Simulation summary

Calculations on cubic zirconium(IV) nitride with HSE yield a unit cell volume (Z = 4) of 306.0 Å³. Calculations on triclinic sodium orthosilicate (Na4SiO4) [P-1, No. 2] with r²SCAN yield a unit cell volume (18 atoms) of 227.2 Å³. Calculations on tetragonal Mg2SeTe [P4/mmm, No. 123] with GGA-PBEsol yield a unit cell volume of 92.51 Å³ and a number of formula units Z of 1. With r²SCAN, we obtain for ilmenite zinc metastannate a unit cell volume (hexagonal axes, Z = 6) of 342.0 Å³ and a volume per atom of 11.40 Å³. Calculations on trigonal Ba-Mg-Bi compound BaMg2Bi2 [P-3m1, No. 164] with PBE+D3(BJ) yield a unit cell volume of 166.5 Å³, a number of formula units Z of 1 and a volume per atom of 33.29 Å³. Calculations on rhombohedral Ta-W compound TaW6 [R-3m, No. 166] with r²SCAN+D4 yield a unit cell volume (hexagonal axes, 21 atoms) of 337.1 Å³. With r²SCAN+U, we obtain for trigonal sodium cobalt plutonium chloride NaCoPuCl6 [P-31c, No. 163] a unit cell volume of 469.8 Å³ and a number of atoms in the cell of 18. With GGA-PBEsol, we obtain for tetragonal neodymium manganese silicide NdMn2Si2 [I4/mmm, No. 139] a unit cell volume of 156.8 Å³ and a number of atoms in the cell of 10. Calculations on LaAuZn2Ga [Imm2] with r²SCAN yield a unit cell volume (Z = 2) of 201.1 Å³ and a volume per atom of 20.11 Å³. With WC, we obtain for monoclinic hafnium vanadium oxide Hf3VO8 [C2/m, No. 12] a unit cell volume of 281.5 Å³ and a number of formula units Z of 2. With rigid-ion Morse (force field), we obtain for tetragonal calcium titanium oxide Ca2TiO4 [P4_122, No. 91] a unit cell volume of 386.4 Å³ and a number of atoms in the cell of 28. With r²SCAN+rVV10, we obtain for tetragonal potassium platinum oxide K2PtO2 [I4/mmm, No. 139] a unit cell volume of 203.4 Å³ and a number of formula units Z of 2. Calculations on trigonal BiSbSe2S [P3m1, No. 156] with r²SCAN+rVV10 yield a unit cell volume (5 atoms) of 137.9 Å³. Calculations on monoclinic tantalum diarsenide (TaAs2) [P2_1/c, No. 14] with r²SCAN yield a unit cell volume (12 atoms) of 241.8 Å³ and a volume per atom of 20.15 Å³. With r²SCAN, we obtain for hexagonal zinc indium gallium oxide Zn2InGaO5 [P6_3/mmc, No. 194] a unit cell volume (18 atoms) of 211.0 Å³ and a volume per atom of 11.72 Å³. Calculations on orthorhombic titanium nitride Ti4N [Cmce, No. 64] with MACE-MPA-0 (machine-learned potential) yield a unit cell volume (20 atoms) of 289.7 Å³.